1. TiCrMnC (P4/mmm, No. 123): GGA-PBEsol largest atomic moment 1.47 μB, magnetisation 0.27 T, size of the spin polarisation at Fermi level 34 %
2. Ca2NbVO6 (P2_1/c, No. 14): r2SCAN+U shear modulus 96.8 GPa, Young's modulus 246 GPa, Poisson ratio 0.27, density 4.57 g/cm³, hydrostatic bulk modulus 177 GPa, universal anisotropy index 0.10
3. CuTeSCl (P2_1/c, No. 14): r2SCAN+rVV10 field gradient Vzz (S) -15.9 ×10²¹ V/m², field gradient's asymmetry (S) 0.80, quadrupole coupling size (S) 26.7 MHz, highest NQR line (S) 14.7 MHz, field gradient Vzz (Cl) -6.70 ×10²¹ V/m², field gradient's asymmetry (Cl) 0.76
4. AgNO3 (R3c, No. 161), substitutional Ho on the Ag site, host decomposition products as atomic reservoirs: r2SCAN with HSE06 band edges (remark: further charges may be stable) formation energy with Fermi level at valence band top (charge +2) -0.73 eV, formation energy with Fermi level at valence band top (charge +1) 1.10 eV, formation energy with Fermi level at valence band top (charge 0) 4.61 eV
5. Ni3InSn5 (P6/mmm, No. 191): r²SCAN quadrupole coupling size (In) 20.4 MHz, highest NQR line (In) 3.40 MHz
6. Cu(110)/SrF2(111): r2SCAN+rVV10 shortest distance across 2.12 Å, interface dipole 1.34 eV
7. Gd3MnGaS7 (P6_3, No. 173), at T = 300 K: r²SCAN lattice thermal conductivity (a) 1.5 W/(m K), lattice thermal conductivity (b) 1.5 W/(m K), lattice thermal conductivity (c) 2.3 W/(m K)
8. Al(111)/Bi2Se3(0001): r2SCAN+rVV10 shortest distance across 2.75 Å, interface dipole -0.65 eV
9. In3Al2P2As3 (Imm2, No. 44), shear strain of +3% between the [100] and [001] directions: HSE calculated smallest direct gap 1.427 eV, energy relative to the unstrained cell 3.364 meV/atom, shear stress 1.435 GPa
10. gamma-LiAlSiO4, at T = 600 K: r²SCAN frequency below which heat is carried (50%) 71 cm-1, frequency below which heat is carried (90%) 221 cm-1
11. KZn2(BO3)Cl2 (R32, No. 155), B vacancy: r2SCAN with HSE06 band edges transition level above valence band (-1/-2) 2.93 eV, transition level below conduction band (-1/-2) 2.66 eV, transition level above valence band (-2/-3) 4.74 eV, transition level below conduction band (-2/-3) 0.84 eV
12. Ca2(Se2O5)(SeO3) (P-1), interstitial H: HSE transition level above valence band (+1/-1) 3.18 eV, transition level below conduction band (+1/-1) 1.74 eV
13. SnGe4Si7 (P3m1, No. 156), (0001)-plane biaxial strain: -1.5%: PET-OMat-S (machine-learned potential) volume 22.0 Å³/atom
14. SrAg3F12 (R-3c, No. 167): r²SCAN resistivity times mean free path along worst axis 296 ×10⁻¹⁶ Ω m², spin polarisation of current -100 %
15. high-pressure clinoenstatite (MgSiO3), (001)-plane biaxial strain: -2.25%: GGA-PBEsol lowest optical phonon at the zone centre (negative if imaginary) 160.0 cm⁻¹
16. Mg6SeS5 (C2/m, No. 12), S vacancy, 4g (0, 0.33, 0), in the defect's most favourable growth limit: r2SCAN with HSE06 band edges (remark: further charges may be stable) formation energy with Fermi level in mid gap 0.18 eV
17. Zr3PdNiCuAl3 (P-6), -0.75% biaxial strain in the (11-20) plane: HSE density of states within about 0.2 eV of the Fermi level 0.410 states/eV per atom, energy relative to the unstrained cell 1.224 meV/atom, mean in-plane stress, positive in tension -1.656 GPa
18. ScIrIn5 (P4/mmm, No. 123): r²SCAN states at the Fermi level 0.32 per eV per atom
19. Gd2CuPo2O6(SO4)2 (P-1, No. 2): r2SCAN+U mean Bader charge (Gd) 2.28 e, mean Bader charge (Cu) 1.22 e, mean Bader charge (Po) 2.41 e, mean Bader charge (S) 4.08 e, mean Bader charge (O) -1.34 e
20. Ba2ZnTaO6 (Fm-3m): r²SCAN unscreened plasma energy of free electrons 2.42 eV, lowest plasmon 1.61 eV, width of clear window above plasmon 0.01 eV, sunlight absorbed by an opaque piece 71 %, daylight through a 10 nm film 98 %, mean interband ε2 from 800 to 2500 nm 3.8
21. MgHfIrGa (F-43m, No. 216): r²SCAN nearest neighbours (Hf–Ir) 2.79 Å, nearest neighbours (Mg–Ga) 2.79 Å, nearest neighbours (Mg–Ir) 2.79 Å
22. Ac2Mg6Si3 (P-62m, No. 189): r²SCAN reflectance (450 nm) 55 %, reflectance (550 nm) 61 %, reflectance (633 nm) 59 %, reflectance (650 nm) 59 %
23. MnRu4Ga3 (I4/mmm, No. 139): r²SCAN mean Bader basin volume (Mn) 9.8 Å³, mean Bader basin volume (Ru) 16.1 Å³, mean Bader basin volume (Ga) 10.9 Å³
24. Zr6ON2 (Pnnm, No. 58), (110) slab: r²SCAN surface energy 2.01 J/m2